DFT results

Within r2SCAN+rVV10, amorphous Al59Si22La19 oxide (remark: a learned potential made the glass) is found to have a vibrational entropy at 300 K of 1.94 k_B per atom and a phonon zero-point energy of 87.1 meV atom⁻¹.
Within r2SCAN+rVV10, amorphous Hf67La33 oxynitride with 36% N (remark: a learned potential made the glass) is found to have a vibrational entropy at 300 K of 2.75 k_B per atom and a phonon zero-point energy of 61.3 meV atom⁻¹.
Within r2SCAN+rVV10, amorphous Ta61Zr39 oxide (remark: a learned potential made the glass) is found to have a vibrational entropy at 300 K of 2.39 k_B per atom and a phonon zero-point energy of 70.6 meV atom⁻¹.
a-SiTiGeOx (Si:Ti:Ge = 42:32:26) was studied in r2SCAN+rVV10 (remark: a learned potential made the glass), where its vibrational entropy at 300 K equals 2.00 k_B per atom and its phonon zero-point energy equals 88.7 meV atom⁻¹.